Computed values

Sr<sub>2</sub>HgOsO<sub>6</sub> (R3) by r²SCAN shifted to the HSE06 gap => n<sub>o</sub>(589 nm) 1.67, index of refraction for c-polarized light (589 nm) 1.96
ordered Mg<sub>0.8</sub>Cd<sub>0.2</sub>Zn<sub>3</sub>Cu<sub>3</sub>Ag (R-3m) by r2SCAN => hyperbolic window width ΔE 0.00 eV, metric chroma (C*) 26, L* 79, red–green coordinate a* 26, color coordinate b* 4, minimum plasma frequency over polarization directions 7.97 eV
FrKTiCl6 (F-43m) by r2SCAN => D<sub>calc</sub> 3.258 g/cc, average nearest-neighbor distance ⟨d<sub>NN</sub>⟩ 2.635 Å, lattice constant a 10.21 Å, average K-site bond length (12 nearest neighbors) 3.617 Å
OsSbSe (P2<sub>1</sub>/c) by HSE06+SOC => S (undoped, highest-σ direction, 900 K) 287 uV/K, intrinsic thermopower along the second most conductive direction at 900 K 35 uV/K, Seebeck coeff. (intrinsic, 3rd most conductive direction, 900 K) 58 uV/K
(010)-oriented α-Cu<sub>2</sub>V<sub>2</sub>O<sub>7</sub> surface, 15.2-Å-thick slab by HSE06 (remark: not the ground state) => total magnetic moment per atom 0.2 μ_B/atom
CaAg<sub>2</sub>F<sub>8</sub> (I422), holes by r²SCAN+SOC => Seebeck coefficient at 300 K and a carrier concentration of 1e+18 cm⁻³ 687 uV/K, Seebeck coefficient at 300 K and a carrier concentration of 1e+19 cm⁻³ 490 uV/K, Seebeck coefficient at 300 K and a carrier concentration of 1e+20 cm⁻³ 299 uV/K, Seebeck coefficient at 300 K and a carrier concentration of 1e+21 cm⁻³ 152 uV/K
film of cubic TmMg (100) on hexagonal In<sub>2</sub>Se<sub>3</sub> (10-10) by r²SCAN+rVV10 (remark: this method failed a lab check: work of separation) => work of separation (WoS) 3.33 J m⁻²
SrInClBr2 (P21/m), (010) surface, 7.1 Å film by HSE06 => theoretical direct band gap 4.192 eV
Ba4Bi3NiO12 (Im-3m) by r²SCAN+U => magnitude of m<sub>s</sub>(Ni) with SOC 1.68 μ_B
tetragonal GeO<sub>2</sub>, vacant O site by HSE06 (remark: further charges may be stable) => (2+/0) level relative to the valence band maximum 2.55 eV, (2+/0) level's depth below the conduction band minimum 1.19 eV
La4Au (I4/mmm) by r2SCAN => theoretical fundamental gap including spin–orbit effects 0.00 eV
Tb2TiO5 (Pnma) by r2SCAN => rms vibrational amplitude of terbium along a single axis at T = 0 K 0.030 Å, rms vibrational amplitude of titanium along a single axis at T = 0 K 0.036 Å, rms vibrational amplitude of oxygen along a single axis at T = 0 K 0.055 Å
Nb<sub>4</sub>NiBi<sub>2</sub> (I4/mcm) by r2SCAN => density of states at the Fermi energy including spin-orbit interaction 0.89 per eV per atom
CsRbCuBr<sub>4</sub> (P2<sub>1</sub>/m) by r²SCAN+rVV10 shifted to the HSE06 gap => RI at 589 nm (along b) 1.46, refractive index for 589 nm light polarised at an angle of 32° to the a-axis 1.93, refractive index (589 nm, 44° from c) 2.07
CdGa<sub>4</sub>As<sub>4</sub>S (R3m) by HSE06 => theoretical bandgap energy 1.2 eV
InCr<sub>2</sub>VO<sub>6</sub> (R3) by r²SCAN+U => formation energy -2.3 eV per atom
I41/amd ScVO4(110) on I41/amd LuVO4(110), fit 2 by r²SCAN+rVV10 => work of separation (WoS) 2.21 J m⁻², closest atomic contact across the interface 2.14 Å, interface dipole 0.171 eV
Mg<sub>2</sub>AuIn<sub>2</sub> (I4/mmm) by r2SCAN => Drude plasma frequency 8.45 eV, r.m.s. Fermi speed 13.0 ×10⁵ m/s, ρ<sub>0λ</sub> product 9.36 ×10⁻¹⁶ Ω m², minimum unscreened plasma frequency 7.93 eV, plasma frequency along the direction where it is highest 8.70 eV, ρλ along the most favorable axis 8.82 ×10⁻¹⁶ Ω m²
(110)-oriented Cs<sub>2</sub>Te<sub>2</sub> surface (Pbam), Cs termination above Te by r²SCAN+rVV10 => energy of the lowest unoccupied surface state below the CBM 0.12 eV, directionally averaged tensile surface stress -0.3 N/m
Mg<sub>2</sub>Pd<sub>3</sub>Zn<sub>2</sub> (Cmmm) by r2SCAN => average interband ε₂ between 800 and 2500 nm 31
Cr<sub>2</sub>(PO<sub>4</sub>)Br (P2<sub>1</sub>/c) by r²SCAN+U => stiffness matrix element C<sub>11</sub> 196 GPa, stiffness matrix element C<sub>12</sub> 44.0 GPa, stiffness matrix element C<sub>13</sub> 38.0 GPa, stiffness matrix element C<sub>22</sub> 151 GPa, stiffness matrix element C<sub>23</sub> 10.2 GPa, stiffness matrix element C<sub>33</sub> 130 GPa
HfAgNiAl (P6<sub>3</sub>mc), at the lattice parameters of HfPdNiAl by r2SCAN => ρ(300 K) 36 μΩ-cm
YRhPtSi<sub>2</sub> (P4/nmm) by r2SCAN => Y 4d orbital occupancy per atom 2.1, DOS-weighted average of E − E<sub>F</sub> over occupied Y 4d states -2.99 eV, Rh 4d orbital occupancy per atom 8.4, DOS-weighted average of E − E<sub>F</sub> over occupied Rh 4d states -3.36 eV, Pt 5d orbital occupancy per atom 8.9, DOS-weighted average of E − E<sub>F</sub> over occupied Pt 5d states -4.91 eV
CaYRh<sub>2</sub>In<sub>4</sub> (Amm2) by r2SCAN => In 5p orbital occupancy per atom 2.2, DOS-weighted average of E − E<sub>F</sub> over occupied In 5p states -2.82 eV
CaIn<sub>12</sub>Sn<sub>6</sub> (R-3) by r2SCAN => In 5s orbital occupancy per atom 1.3, DOS-weighted average of E − E<sub>F</sub> over occupied In 5s states -4.85 eV, In 5p orbital occupancy per atom 1.8, DOS-weighted average of E − E<sub>F</sub> over occupied In 5p states -3.41 eV, Sn 5s orbital occupancy per atom 1.5, DOS-weighted average of E − E<sub>F</sub> over occupied Sn 5s states -6.80 eV
Ga<sub>4</sub>N<sub>3</sub>P, film, in (11-20) orientation,, thickness: approx. 8 Å, indexing: ordered cell by BEEF-vdW => theoretical direct band gap 0.525 eV
ordered MgSe<sub>0.75</sub>S<sub>0.25</sub> (Pmn2<sub>1</sub>), vacant S site, under the most favorable growth conditions for the defect by r²SCAN+rVV10 with HSE06 band edges (remark: further charges may be stable) => formation energy for E<sub>F</sub> in the middle of the band gap 1.25 eV
Mn11Sb2O14 (R-3m), (0001) surface, on: cation by r²SCAN+U (remark: with the H2O split) => adsorption energy for H<sub>2</sub>O bound to a cationic metal or metalloid centre -0.70 eV
MgInGaTe<sub>4</sub> (I-4) by r2SCAN => direction-averaged hole mass m<sub>h</sub> (harmonic mean) 0.315 m0, G<sub>H</sub> 15.66 GPa, aggregate Young's modulus Y (VRH) 39.48 GPa, second-order elastic constant C<sub>11</sub> 40.15 GPa, second-order elastic constant C<sub>12</sub> 21.02 GPa
NbWB<sub>2</sub> (I4<sub>1</sub>md), plane: (0 0 1), along: 1 0 0 by r2SCAN => τ<sub>ideal</sub> on (001) along [100] 33.2 GPa, critical shear strain γ<sub>c</sub> at peak stress 22 %
K<sub>2</sub>GeSeS<sub>2</sub> (C2/m) by HSE06 => theoretical bandgap energy 2.8 eV
GaTa2F11 (Ibam) by r²SCAN shifted to the HSE06 gap => refractive index extrapolated to infinite wavelength 1.57, optical dielectric constant 2.45, refractive index at 589 nm 1.59, birefringence Δn at long wavelengths 0.048, double refraction for 589 nm light 0.053, Abbe no. 35